Calculated properties

orthorhombic CaGeO3 perovskite, p-type carriers / HSE06 with spin–orbit coupling / thermoelectric power (TEP) at 600 K with doping of 1e+18 per cubic centimetre: 778 μV/K / thermoelectric power (TEP) at 600 K with doping of 1e+19 per cubic centimetre: 580 μV/K / thermoelectric power (TEP) at 600 K with doping of 1e+20 per cubic centimetre: 384 μV/K / thermoelectric power (TEP) at 600 K with doping of 1e+21 per cubic centimetre: 200 μV/K